Simulation summary

1. LiMgBN2 in I-4m2, (100) surface, 15.1 Å film: LDA surface ionization energy 5.08 eV